Calculated properties

Crystal, Space group, Functional, Remark, Result
Li2Ce4N4S3, R-3m, r²SCAN+rVV10, -, total spin moment 0.00 μB per formula unit
VPtS2Se2, C2/m, r²SCAN+rVV10, another spin order may be lower, magnetic moment 1.25 μB/formula unit